Computed values

Formula & Symmetry & System & Theory & Remark & Result \\
\hline
Cu1 Te3 Y4 & Cmmm, no. 65 & - & r2SCAN+rVV10 & - & plasma frequency 2.64 eV; Fermi-surface rms average of v_F 3.13 ×10⁵ m/s; product of electrical resistivity ρ and carrier mean free path λ 25.7 ×10⁻¹⁶ Ω m²; minimum unscreened plasma frequency 2.31 eV; largest intraband plasma frequency 2.83 eV; ρλ product along the best axis 21.9 ×10⁻¹⁶ Ω m² \\
F8 H2 Sb1 Tl1 & C2/m, no. 12 & - & r2SCAN+rVV10 & - & electron effective mass m_n* (density of states) 0.90 m₀; N_C (300 K) 2.2e+19 per cm³; splitting between the lowest and second-lowest conduction bands 2.34 eV; hole effective mass m_p* 3.5 m₀; density of states effective mass of holes 7.0 m₀; effective DOS N_v (T = 300 K) 4.6e+20 per cm³ \\
(100) Ga4 O9 Sc2 surface & C2/m, no. 12 & - & r²SCAN & - & surface energy per unit area 0.66 J m⁻² \\
(001) B1 Ga7 N8 surface & Cm, no. 8 & top layer N, then Ga2N, from the bulk band edges & r²SCAN & - & surface EA 3.23 eV \\
Cl1 H1 Sc1 & R-3m, no. 166 & atomically thin sheet, layer number N = 1 & r2SCAN+D3(BJ) & - & cleaving energy 0.28 J m⁻² \\
Co3 Ir3 Mo2 & Pm, no. 6 & - & r²SCAN & - & V/N 13.2 Å³ per atom \\
Cr1 Pd6 Rh1 & P4/mmm, no. 123 & - & DFT-LDA & doubtful & net spin moment 0.00 μB per atom \\
Fe1 Hf5 Sb2 & I4/mcm, no. 140 & - & r²SCAN & - & number of 5d electrons per hafnium atom in filled states 3.2; centroid of the occupied Hf 5d PDOS (E_F = 0) -1.95 eV; number of 3d electrons per iron atom in filled states 6.6; centroid of the occupied Fe 3d PDOS (E_F = 0) -2.62 eV; number of 5s electrons per antimony atom in filled states 1.4; centroid of the occupied Sb 5s PDOS (E_F = 0) -10.57 eV \\
Cu5 Pd6 Zn1 & Cmmm, no. 65 & - & r²SCAN & - & reflectivity (450 nm) 56 %; reflectivity (550 nm) 62 %; reflectivity (633 nm) 63 %; reflectivity (650 nm) 63 % \\
Ni1 Pd1 & Pmma, no. 51 & - & r²SCAN & - & reflectivity (450 nm) 61 %; reflectivity (550 nm) 63 %; reflectivity (633 nm) 66 %; reflectivity (650 nm) 67 % \\
As2 Ga7 P3 Sb2 & R3m, no. 160 & shear strain of +1.2% between the [11-20] and [0001] directions & PET-OMat-S (machine-learned potential) & - & min. optical phonon freq. at Γ (imag. as negative) 31.21 cm⁻¹ \\
Ni2Al & Cmc21 & at 10 GPa & HISS & - & min. optical phonon freq. at Γ (imag. as negative) 91.90 cm⁻¹ \\
Ba4MgIn2 & R-3m & - & r²SCAN & - & imaginary part of the interband dielectric function at 3 eV 5.6; imaginary part of the interband dielectric function at 5 eV 4.6 \\
ordered CdTe0.5Se0.5 & I-42d, no. 122 & vanadium substituting for cadmium, under the most favorable growth conditions for the defect & r2SCAN+rVV10 with HSE06 band edges & - & E_f(q = +3, E_F = E_VBM) 1.14 eV; E_f(q = +2, E_F = E_VBM) 0.58 eV; E_f(q = +1, E_F = E_VBM) 0.26 eV; E_f(q = 0, E_F = E_VBM) 1.32 eV; E_f(q = -1, E_F = E_VBM) 3.74 eV \\
BaZnO2(10-10) [P3121]/BeSiN2(100) [Pna21] heterojunction & - & - & r2SCAN+rVV10 with HSE06 band edges & - & VBM of BaZnO2 relative to BeSiN2 -0.522 eV; CBM of BaZnO2 relative to BeSiN2 -3.04 eV \\
double perovskite Eu2HoTaO6 & - & - & r²SCAN & - & mass per unit volume 8.98 g/cm³; energy relative to competing phases -16 meV atom⁻¹ \\